| crystal | space group | method | remark | result |
|---|---|---|---|---|
| Ni4Pt4MnFe | P4mm | HSE12s | not the ground state; doubtful: the cell isn't fully relaxed | total spin moment per formula unit 13.94 μB |
| BeCuAs | P4/nmm | DFT (r2SCAN) | - | net magnetic moment 0.00 μB per formula unit |
| CoInBa3O6 | R-3c | PBE+U | - | net moment 0.00 μB/formula unit |
| Ag4TeO5 | C2/c | r²SCAN+rVV10 | - | total magnetization 0.00 μB per formula unit |
| NpPaNa2Te4 | P2/m | r²SCAN+rVV10 | - | net magnetic moment 0.00 μB/formula unit |
| PtFe2Ca | Cmcm | DFT (r2SCAN) | - | magnetic moment 0.00 μB per formula unit |
| HfSc2O5 | Cmc21 | DFT (r2SCAN) | - | magnetic moment 0.00 μB per formula unit |
| Y2CTe | R-3m | DFT (r2SCAN) | - | magnetic moment 0.00 μB per formula unit |
| MnFeOsIr | P21/m | DFT (r2SCAN) | - | net moment 0.05 μB/formula unit |
| Mo31PO48 | R3 | r²SCAN+U | - | total spin moment 3.00 μB/formula unit |
| PdRbCs | Pnma | DFT (r2SCAN) | - | magnetic moment 0.00 μB/formula unit |
| AlZnPSe | R3m | DFT (r2SCAN) | - | total magnetization 0.00 μB per formula unit |
| Mn2AgLaSr3O9 | P3 | r²SCAN+U | the magnetic order is undecided | net magnetic moment 0.00 μB per formula unit |
| WTiCl6 | P-31m | r²SCAN+U+rVV10 | - | total spin moment 2.0 μB per formula unit |
| LaYAl | P-6m2 | DFT (r2SCAN) | - | magnetic moment per formula unit 0.00 μB |
| GdLi3P2 | P-3m1 | DFT (r2SCAN) | the magnetic order is undecided | magnetic moment 0.00 μB/formula unit |
| Fe10BiO16 | C2/m | r²SCAN+U | - | magnetic moment per formula unit 29.00 μB |
| ZnIr2Os3Si4 | R-3m | DFT (r2SCAN) | - | total spin moment 0.00 μB per formula unit |
| HgCdO2 | C2/m | r²SCAN+rVV10 | - | total magnetic moment per formula unit 0.00 μB |
| CoGa4 | R-3m | DFT (r2SCAN) | - | net magnetic moment 0.00 μB per formula unit |
| CaMnAs | P4/nmm | r²SCAN+D3(BJ) | - | total magnetic moment 3.99 μB/formula unit |
| CoTa2P | P21/m | DFT (r2SCAN) | - | total magnetic moment 0.45 μB per formula unit |
| indium(I) iodide | Cmcm | rev-vdW-DF2 | - | total spin moment 0.00 μB per formula unit |
| HfFe2Ge | Fm-3m | DFT (r2SCAN) | - | net moment m per formula unit 0.00 μ_B |
| Ni3Dy2P3O | P4/nmm | DFT (r2SCAN) | 4f moments left out | net magnetic moment 0.00 μB/formula unit |
| TaCoO4 | I41md | DFT-PBE | - | total magnetization 0.00 μB per formula unit |
| ZnMn2As2 | P-4m2 | r²SCAN+rVV10 | - | magnetic moment per formula unit 0.01 μB |
| Pt3SnS | Pm-3m | DFT (r2SCAN) | - | magnetic moment per formula unit 0.00 μB |
| RbAgPu2S4 | Cmcm | r²SCAN+rVV10 | - | magnetic moment per formula unit 10.0 μB |
| FeCrGe2 | Fm-3m | MS-PBEl | doubtful; another spin order may be lower | net magnetic moment 2.07 μB/formula unit |
| Eu2HF4 | R-3m | DFT (r2SCAN) | - | magnetic moment 14.0 μB/formula unit |
| CoAg2F5 | C2/c | DFT (r2SCAN) | - | magnetic moment 0.00 μB/formula unit |